1. BaCaZr2O6 (P4/mmm, No. 123): r²SCAN main component V<sub>zz</sub> of the EFG tensor at Ba 0.78 ×10²¹ V/m², asymmetry parameter of the electric field gradient at Ba 0.00, magnitude of C<sub>Q</sub>(Ba) 4.43 MHz, highest nuclear quadrupole resonance frequency of barium 2.21 MHz, main component V<sub>zz</sub> of the EFG tensor at Ca -0.116 ×10²¹ V/m², asymmetry parameter of the electric field gradient at Ca 0.00
2. ludwigite-type Ni<sub>2</sub>CrO<sub>5</sub>B: r²SCAN+U main component V<sub>zz</sub> of the EFG tensor at Cr 3.50 ×10²¹ V/m², asymmetry parameter of the electric field gradient at Cr 0.65, magnitude of C<sub>Q</sub>(Cr) 12.7 MHz, highest nuclear quadrupole resonance frequency of chromium 6.77 MHz, main component V<sub>zz</sub> of the EFG tensor at B 2.68 ×10²¹ V/m², asymmetry parameter of the electric field gradient at B 0.08
3. YLaLi<sub>2</sub>Se<sub>4</sub> (#10): r²SCAN main component V<sub>zz</sub> of the EFG tensor at La 3.03 ×10²¹ V/m², asymmetry parameter of the electric field gradient at La 0.50, magnitude of C<sub>Q</sub>(La) 15.1 MHz, highest nuclear quadrupole resonance frequency of lanthanum 3.15 MHz, main component V<sub>zz</sub> of the EFG tensor at Y 1.12 ×10²¹ V/m², asymmetry parameter of the electric field gradient at Y 0.57
4. LaAu (Pnma): r²SCAN main component V<sub>zz</sub> of the EFG tensor at La 9.18 ×10²¹ V/m², magnitude of C<sub>Q</sub>(La) 45.7 MHz, highest nuclear quadrupole resonance frequency of lanthanum 9.78 MHz
5. WTa<sub>2</sub>B<sub>2</sub> (#127): r²SCAN main component V<sub>zz</sub> of the EFG tensor at B 0.25 ×10²¹ V/m², asymmetry parameter of the electric field gradient at B 0.38, magnitude of C<sub>Q</sub>(B) 0.243 MHz, highest nuclear quadrupole resonance frequency of boron 0.124 MHz
6. Ga<sub>2</sub>Sc<sub>6</sub>CO (#123): r²SCAN main component V<sub>zz</sub> of the EFG tensor at Ga -0.25 ×10²¹ V/m², asymmetry parameter of the electric field gradient at Ga 0.00, magnitude of C<sub>Q</sub>(Ga) 1.02 MHz, highest nuclear quadrupole resonance frequency of gallium 0.509 MHz, main component V<sub>zz</sub> of the EFG tensor at C -0.18 ×10²¹ V/m², asymmetry parameter of the electric field gradient at C 0.00
7. TiNbGeC (P-6m2): r²SCAN main component V<sub>zz</sub> of the EFG tensor at Ti 0.93 ×10²¹ V/m², asymmetry parameter of the electric field gradient at Ti 0.00, magnitude of C<sub>Q</sub>(Ti) 5.58 MHz, highest nuclear quadrupole resonance frequency of titanium 1.20 MHz, main component V<sub>zz</sub> of the EFG tensor at Nb 1.73 ×10²¹ V/m², asymmetry parameter of the electric field gradient at Nb 0.00
8. InV<sub>4</sub>C<sub>2</sub>P (#187): r²SCAN main component V<sub>zz</sub> of the EFG tensor at P -3.52 ×10²¹ V/m², asymmetry parameter of the electric field gradient at P 0.00
9. Rh<sub>2</sub>Sr<sub>3</sub>Ge<sub>7</sub> (#65): r²SCAN main component V<sub>zz</sub> of the EFG tensor at Rh -3.15 ×10²¹ V/m², asymmetry parameter of the electric field gradient at Rh 0.31
10. K2CuTaSe4 (Fddd): r²SCAN+rVV10 main component V<sub>zz</sub> of the EFG tensor at Se 9.68 ×10²¹ V/m², asymmetry parameter of the electric field gradient at Se 0.20
11. La5Ga2P (Pnma): r²SCAN main component V<sub>zz</sub> of the EFG tensor at Ga 3.05 ×10²¹ V/m², asymmetry parameter of the electric field gradient at Ga 0.65, magnitude of C<sub>Q</sub>(Ga) 12.6 MHz, highest nuclear quadrupole resonance frequency of gallium 6.74 MHz, main component V<sub>zz</sub> of the EFG tensor at P 1.65 ×10²¹ V/m², asymmetry parameter of the electric field gradient at P 0.57
12. Zn<sub>3</sub>MnHf<sub>4</sub> (#123): r²SCAN main component V<sub>zz</sub> of the EFG tensor at Mn 1.30 ×10²¹ V/m², asymmetry parameter of the electric field gradient at Mn 0.00, magnitude of C<sub>Q</sub>(Mn) 10.4 MHz, highest nuclear quadrupole resonance frequency of manganese 3.12 MHz
13. GaZnY (#71): r²SCAN main component V<sub>zz</sub> of the EFG tensor at Y -2.09 ×10²¹ V/m², asymmetry parameter of the electric field gradient at Y 0.14, main component V<sub>zz</sub> of the EFG tensor at Zn 7.08 ×10²¹ V/m², asymmetry parameter of the electric field gradient at Zn 0.17, magnitude of C<sub>Q</sub>(Zn) 20.9 MHz, highest nuclear quadrupole resonance frequency of zinc 6.23 MHz
14. SnNi<sub>2</sub>Tb<sub>2</sub> (#71): r²SCAN main component V<sub>zz</sub> of the EFG tensor at Ni 5.94 ×10²¹ V/m², asymmetry parameter of the electric field gradient at Ni 0.59, magnitude of C<sub>Q</sub>(Ni) 23.3 MHz, highest nuclear quadrupole resonance frequency of nickel 12.3 MHz, main component V<sub>zz</sub> of the EFG tensor at Sn 1.27 ×10²¹ V/m², asymmetry parameter of the electric field gradient at Sn 0.38
15. AgNaCsF<sub>6</sub> (#5): r²SCAN main component V<sub>zz</sub> of the EFG tensor at Cs -8.09 ×10²¹ V/m², asymmetry parameter of the electric field gradient at Cs 0.17, magnitude of C<sub>Q</sub>(Cs) 0.671 MHz, highest nuclear quadrupole resonance frequency of cesium 0.143 MHz, main component V<sub>zz</sub> of the EFG tensor at Na 0.81 ×10²¹ V/m², asymmetry parameter of the electric field gradient at Na 0.69
16. Zn<sub>3</sub>PtY (#11): r²SCAN main component V<sub>zz</sub> of the EFG tensor at Y 7.85 ×10²¹ V/m², asymmetry parameter of the electric field gradient at Y 0.04
17. PdLa<sub>3</sub>N (#62): r²SCAN main component V<sub>zz</sub> of the EFG tensor at N -0.33 ×10²¹ V/m², asymmetry parameter of the electric field gradient at N 0.43, magnitude of C<sub>Q</sub>(N) 0.161 MHz, highest nuclear quadrupole resonance frequency of nitrogen 0.138 MHz
18. HfAc<sub>2</sub>Cs<sub>2</sub>Se<sub>6</sub> (#12): r²SCAN+rVV10 main component V<sub>zz</sub> of the EFG tensor at Hf -2.28 ×10²¹ V/m², asymmetry parameter of the electric field gradient at Hf 0.97, magnitude of C<sub>Q</sub>(Hf) 186 MHz, highest nuclear quadrupole resonance frequency of hafnium 35.8 MHz
19. Sc<sub>2</sub>CHF (#156): r²SCAN main component V<sub>zz</sub> of the EFG tensor at C 0.06 ×10²¹ V/m², asymmetry parameter of the electric field gradient at C 0.00, main component V<sub>zz</sub> of the EFG tensor at H -0.25 ×10²¹ V/m², asymmetry parameter of the electric field gradient at H 0.00, magnitude of C<sub>Q</sub>(H) 0.017 MHz, highest nuclear quadrupole resonance frequency of hydrogen 0.013 MHz
20. AuNiTaTi (#99): r²SCAN main component V<sub>zz</sub> of the EFG tensor at Ti 1.48 ×10²¹ V/m², asymmetry parameter of the electric field gradient at Ti 0.00, magnitude of C<sub>Q</sub>(Ti) 8.82 MHz, highest nuclear quadrupole resonance frequency of titanium 1.89 MHz, main component V<sub>zz</sub> of the EFG tensor at Ta 15.1 ×10²¹ V/m², asymmetry parameter of the electric field gradient at Ta 0.00
21. PdNi<sub>7</sub> (#187): r²SCAN main component V<sub>zz</sub> of the EFG tensor at Pd -0.86 ×10²¹ V/m², asymmetry parameter of the electric field gradient at Pd 0.00, magnitude of C<sub>Q</sub>(Pd) 13.8 MHz, highest nuclear quadrupole resonance frequency of palladium 4.14 MHz
22. AlMnZnS<sub>4</sub> (#74): r²SCAN main component V<sub>zz</sub> of the EFG tensor at Zn -0.42 ×10²¹ V/m², asymmetry parameter of the electric field gradient at Zn 0.12, magnitude of C<sub>Q</sub>(Zn) 1.24 MHz, highest nuclear quadrupole resonance frequency of zinc 0.372 MHz, main component V<sub>zz</sub> of the EFG tensor at Mn 1.37 ×10²¹ V/m², asymmetry parameter of the electric field gradient at Mn 0.15
23. InAgS<sub>2</sub> (#156): r²SCAN+rVV10 main component V<sub>zz</sub> of the EFG tensor at Ag 7.00 ×10²¹ V/m², asymmetry parameter of the electric field gradient at Ag 0.00, main component V<sub>zz</sub> of the EFG tensor at In -12.6 ×10²¹ V/m², asymmetry parameter of the electric field gradient at In 0.00, magnitude of C<sub>Q</sub>(In) 236 MHz, highest nuclear quadrupole resonance frequency of indium 39.3 MHz
24. CaYSc2S4 (P2/m): r²SCAN main component V<sub>zz</sub> of the EFG tensor at Ca -0.27 ×10²¹ V/m², asymmetry parameter of the electric field gradient at Ca 0.60, magnitude of C<sub>Q</sub>(Ca) 0.264 MHz, highest nuclear quadrupole resonance frequency of calcium 0.054 MHz, main component V<sub>zz</sub> of the EFG tensor at Y -0.48 ×10²¹ V/m², asymmetry parameter of the electric field gradient at Y 0.07